| Crystal | Symmetry | Theory | Strongest Raman line [cm-1] | Strongest Raman line percent of area | Strongest Raman line efficiency [×10⁻⁹ per cm per sr] | Total Raman efficiency [×10⁻⁹ per cm per sr] | Mean electronic permittivity |
|---|---|---|---|---|---|---|---|
| ZnIn3AsTe4 | P1 | r2SCAN+rVV10 and r2SCAN | 90 | 44 | 13000 | 30000 | 9.39 |
| chalcopyrite BeSnAs2 | I-42d | DFT (r2SCAN) | 188 | 36 | 15000 | 42000 | 11.46 |